{"compound": "ordered Sr₂FeW₀.₂Mo₀.₈O₆", "space_group": "No. 2", "method": "r2SCAN+U shifted to the HSE06 gap", "long-wavelength limit of the optical refractive index n∞": 2.62, "electronic contribution to the dielectric constant": 6.86, "optical constant n at 589 nm": 1.94, "long-wavelength Δn": 0.315, "birefringence at 589 nm": 0.518, "energy at which direct absorption first reaches 1 per micrometre [eV]": 1.08}